Calculations on GaInPSb (P4/nmm, no. 129) with HSE06 yield a cell volume of 182.1 Å³ and a number of formula units Z of 2.
With r2SCAN+D3(BJ), we obtain for Pt2S7Se3Zr3 (P3m1, no. 156) a cell volume of 326.7 Å³ and a number of formula units Z of 1.
Calculations on CdCuF4 (I4/mcm, no. 140) with r2SCAN+rVV10 yield a cell volume (24 atoms) of 288.7 Å³.
With PBEsol, we obtain for AgAuSiTe4Zn (I-4, no. 82) a cell volume (Z = 2) of 462.9 Å³.
With r2SCAN0, we obtain for CaHgO2 (R-3m, no. 166) a cell volume (hexagonal axes, 12 atoms) of 205.0 Å³ and a volume per atom of 17.08 Å³.
With r2SCAN+rVV10, we obtain for Nb2Ni (I4/mcm, no. 140) a cell volume of 185.4 Å³, a number of formula units Z of 4 and a volume per atom of 15.45 Å³.
With r2SCAN+D4, we obtain for half-Heusler RhScTe a cell volume (Z = 4) of 244.7 Å³ and a volume per atom of 20.39 Å³.
With HSEsol, we obtain for Pb29Se30Te (P4/m, no. 83) a cell volume of 1694 Å³ and a number of formula units Z of 1.
With r2SCAN, we obtain for MoNiTi2 (P4/mmm, no. 123) a cell volume (Z = 1) of 58.32 Å³.
Calculations on CaInPd2 (P4/mmm, no. 123) with r2SCAN yield a cell volume (Z = 1) of 75.88 Å³.
Calculations on MnP-type molybdenum monoarsenide (Pnma, no. 62) with PBEsol yield a cell volume of 126.8 Å³ and a number of atoms in the cell of 8.
Calculations on AuFePd6 (P4/mmm, no. 123) with MACE-MPA-0 (machine-learned potential) yield a cell volume of 123.3 Å³ and a number of atoms in the cell of 8.
With WC, we obtain for AuLuSi (P63/mmc, no. 194) a cell volume (Z = 2) of 115.6 Å³.
With r2SCAN+rVV10, we obtain for sodium zinc orthophosphate (P21/c, no. 14) a cell volume (28 atoms) of 374.9 Å³.
Calculations on CrS4V (P2/m, no. 10) with PBE+D3(BJ) yield a cell volume of 96.69 Å³, a number of atoms in the cell of 6 and a volume per atom of 16.12 Å³.
With r2SCAN, we obtain for Au3Cu3InPd3Sn2 (P-1, no. 2) a cell volume (12 atoms) of 194.3 Å³ and a volume per atom of 16.19 Å³.